PBEsol run on WCo4Al in F-43m finished: lowest optical phonon frequency at Γ (imaginary shown as negative) = -86.80 1/cm
r2SCAN run on Pt1 S1 Si1 in Pca2_1 finished: lowest optical phonon frequency at Γ (imaginary shown as negative) = 119.2 1/cm, average κL at 300 K = 34.16 W/m·K, average lattice thermal conductivity of the isotopically pure crystal at 300 K = 35.13 W/m·K
PBEsol run on IrNiSi2 in Pmc21 finished: lowest optical phonon frequency at Γ (imaginary shown as negative) = 121.5 1/cm
PET-OMat-S (machine-learned potential) run on Cu2 Li1 Si1 in Fm-3m finished: lowest optical phonon frequency at Γ (imaginary shown as negative) = 130.6 1/cm
PET-MAD-S 1.6+D3(BJ) (machine-learned potential) run on Ga2 S2 Se2 Sr1 in Cccm finished: lowest optical phonon frequency at Γ (imaginary shown as negative) = 55.16 1/cm, average κL at 300 K = 2.839 W/m·K, average lattice thermal conductivity of the isotopically pure crystal at 300 K = 2.882 W/m·K
r2SCAN run on GaAl6Sb3As4 in C2/m finished: lowest optical phonon frequency at Γ (imaginary shown as negative) = 38.37 1/cm
HSE06 run on Al1 La3 O1 in Pm-3m, [110]–[001] shear strain: +3.38% finished: lowest optical phonon frequency at Γ (imaginary shown as negative) = 94.74 1/cm
PET-OMat-S (machine-learned potential) run on LaSH in P-6m2 finished: lowest optical phonon frequency at Γ (imaginary shown as negative) = 192.1 1/cm
MACE-MPA-0 (machine-learned potential) run on O2 P2 Te1 in I4/mmm finished: lowest optical phonon frequency at Γ (imaginary shown as negative) = -385.5 1/cm
r2SCAN run on Ba1 O6 W1 Zr1 in P312 finished: lowest optical phonon frequency at Γ (imaginary shown as negative) = 41.11 1/cm, average ε∞ = 3.821, polarization-averaged long-wavelength refractive index = 1.955, birefringence (ne − no) = -0.251
PET-OMAD-S (machine-learned potential) run on Na2InAsI6 in R3 finished: lowest optical phonon frequency at Γ (imaginary shown as negative) = 27.47 1/cm
PET-OMat-S+D3(BJ) (machine-learned potential) run on Hg3 S2 Se1 in Cmc2_1 finished: lowest optical phonon frequency at Γ (imaginary shown as negative) = 20.13 1/cm, average κL at 300 K = 0.435 W/m·K, average lattice thermal conductivity of the isotopically pure crystal at 300 K = 0.435 W/m·K
N12 run on PbSrPBr in R3m finished: lowest optical phonon frequency at Γ (imaginary shown as negative) = 60.64 1/cm
PBEsol run on Cd2 Ga1 K1 Se4 in I-4 finished: lowest optical phonon frequency at Γ (imaginary shown as negative) = 26.22 1/cm
SevenNet-0 (machine-learned potential) run on Ag2 Ga1 Sr1 in R-3m, -0.8% strain applied along the [1-100] axis finished: lowest optical phonon frequency at Γ (imaginary shown as negative) = 55.74 1/cm
r2SCAN run on Cu2 Ge1 in Fm-3m finished: lowest optical phonon frequency at Γ (imaginary shown as negative) = 143.9 1/cm
r2SCAN run on Au1 H2 Ti2 in I4/mmm finished: lowest optical phonon frequency at Γ (imaginary shown as negative) = 133.3 1/cm
PBEsol run on Rb1 S2 Y1 in P6_3/mmc finished: lowest optical phonon frequency at Γ (imaginary shown as negative) = 47.63 1/cm
PBEsol run on In5As3Sb2 in Imm2 finished: lowest optical phonon frequency at Γ (imaginary shown as negative) = 34.18 1/cm, average κL at 300 K = 8.785 W/m·K, average lattice thermal conductivity of the isotopically pure crystal at 300 K = 8.803 W/m·K
SG4 run on BaPbF4 in P4/mmm finished: lowest optical phonon frequency at Γ (imaginary shown as negative) = 46.49 1/cm, average ε∞ = 2.840, polarization-averaged long-wavelength refractive index = 1.685, birefringence (ne − no) = -0.022
PET-OMAD-S (machine-learned potential) run on chalcopyrite CuAlS2, +3% isotropic strain within the (110) plane finished: lowest optical phonon frequency at Γ (imaginary shown as negative) = 74.43 1/cm
vdW-DF-cx run on Sc2PBi in P63/mmc, at 1.5 GPa finished: lowest optical phonon frequency at Γ (imaginary shown as negative) = 52.77 1/cm
PBEsol run on Ga1 Re5 in Cmmm, +1.5% isotropic strain within the (100) plane finished: lowest optical phonon frequency at Γ (imaginary shown as negative) = 64.86 1/cm
PBEsol run on B2 In1 N1 Sb2 in Cm finished: lowest optical phonon frequency at Γ (imaginary shown as negative) = -46.93 1/cm